Computed values

Crystal & Symmetry & System & Method & Volume per atom [Å³ per atom] \\
\hline
C11H12NO5P & P2_1 & - & r²SCAN+rVV10 & 9.3 \\
La3AuSiSe7 & P6_3 & - & r²SCAN+rVV10 & 25.7 \\
CaAg2Si2 & I4/mmm & under biaxial strain of -2.4% in the (100) plane & DFT (PBEsol) & 18.0 \\
ZrNiCuZn & F-43m & - & r2SCAN meta-GGA & 14.3 \\
GaAlBi2 & Pmm2 & +1.5% biaxial strain in the (001) plane & BEEF-vdW & 34.8 \\
In4NSb3 & Pmm2 & - & DFT (PBEsol) & 28.6 \\
Sr3IrGe3 & Cmcm & - & r2SCAN meta-GGA & 24.8 \\
PtSi15B8P8 & C2 & - & r2SCAN meta-GGA & 15.3 \\
Ag3O2(SeO4) & Cmc21 & - & r2SCAN meta-GGA & 14.1 \\
NaAlOS & Pmc2_1 & - & r2SCAN meta-GGA & 17.7 \\
ordered Hf0.5Ti0.5Ag & P4mm & - & PET-MAD-S 1.6 (machine-learned potential) & 18.2 \\
Pt5AuZn4 & P4/mmm & - & r2SCAN meta-GGA & 14.6 \\
IrIn4 & Im-3m & - & r2SCAN meta-GGA & 24.3 \\
Pb2ScO3F & P4/nmm & - & r2SCAN meta-GGA & 15.6 \\
Ti5Ta4W2 & P-1 & - & r2SCAN meta-GGA & 17.2 \\
Te2Se & P21/c & - & r2SCAN meta-GGA & 34.8 \\